hexagonal pentafluorophosphorane [P6$_{3}$/mmc] / r2SCAN + SOC / spin-orbit-induced spin splitting in the valence band 0.00 meV / VB spin-splitting coefficient α 0.00 eV Å / CB spin splitting 0.00 meV / conduction-band spin-splitting coefficient α 0.00 eV Å
monoclinic BT2 [C2/m] / r2SCAN + SOC / spin-orbit-induced spin splitting in the valence band 0.00 meV / VB spin-splitting coefficient α 0.00 eV Å / CB spin splitting 0.00 meV / conduction-band spin-splitting coefficient α 0.00 eV Å
monoclinic TlTaS$_{4}$ [C2/c] / r2SCAN + SOC / spin-orbit-induced spin splitting in the valence band 0.00 meV / VB spin-splitting coefficient α 0.00 eV Å / CB spin splitting 0.00 meV / conduction-band spin-splitting coefficient α 0.00 eV Å
Li$_{4}$Ga$_{3}$Si$_{3}$O$_{12}$Br sodalite / r2SCAN + SOC / spin-orbit-induced spin splitting in the valence band 0.00 meV / CB spin splitting 0.00 meV
triclinic C$_{10}$H$_{8}$Cl$_{4}$N$_{2}$Zn [P$\bar{1}$] / r2SCAN + SOC / spin-orbit-induced spin splitting in the valence band 0.00 meV / VB spin-splitting coefficient α 0.00 eV Å / CB spin splitting 0.00 meV / conduction-band spin-splitting coefficient α 0.00 eV Å
C8H10CdClN5O2S2 [#4] / r2SCAN + SOC / spin-orbit-induced spin splitting in the valence band 0.00 meV / CB spin splitting 0.00 meV
monoclinic Rb$_{2}$CaThSe$_{4}$ [P2/m] / r2SCAN + SOC / spin-orbit-induced spin splitting in the valence band 0.00 meV / VB spin-splitting coefficient α 0.00 eV Å / CB spin splitting 0.00 meV / conduction-band spin-splitting coefficient α 0.00 eV Å
monoclinic tin hexathiohypodiphosphate [C2/m] / r2SCAN + SOC / spin-orbit-induced spin splitting in the valence band 0.00 meV / VB spin-splitting coefficient α 0.00 eV Å / CB spin splitting 0.00 meV / conduction-band spin-splitting coefficient α 0.00 eV Å
triclinic C$_{12}$H$_{24}$MgO$_{2}$ [P$\bar{1}$] / r2SCAN + SOC / spin-orbit-induced spin splitting in the valence band 0.00 meV / VB spin-splitting coefficient α 0.00 eV Å / CB spin splitting 0.00 meV / conduction-band spin-splitting coefficient α 0.00 eV Å
orthorhombic silicon diarsenide [Pnma] / r2SCAN + SOC / spin-orbit-induced spin splitting in the valence band 0.00 meV / VB spin-splitting coefficient α 0.00 eV Å / CB spin splitting 0.00 meV / conduction-band spin-splitting coefficient α 0.00 eV Å
SrBe(OH)4 [I41/acd] / r2SCAN + SOC / spin-orbit-induced spin splitting in the valence band 0.00 meV / VB spin-splitting coefficient α 0.00 eV Å / CB spin splitting 0.00 meV / conduction-band spin-splitting coefficient α 0.00 eV Å
monoclinic CaBi$_{3}$O(PO$_{4}$)$_{3}$ [P2$_{1}$/m] / r2SCAN + SOC / spin-orbit-induced spin splitting in the valence band 0.00 meV / VB spin-splitting coefficient α 0.00 eV Å / CB spin splitting 0.00 meV / conduction-band spin-splitting coefficient α 0.00 eV Å